We ran r2SCAN on LaScGa2 in P4/mmm, #123 (uniaxially strained by -0.5% along [001]) and found that its average strain perpendicular to the loading direction is 0.161 %.

When W3Ti2Si2C7 in R3m, #160 (uniaxially strained by +2% along [0001]) is calculated with r2SCAN, the average strain perpendicular to the loading direction is -0.624 %.

When Ga3AlAsSb3 in P3m1, #156 (uniaxially strained by -1% along [11-20]) is calculated with r2SCAN, the average strain perpendicular to the loading direction is 0.221 %.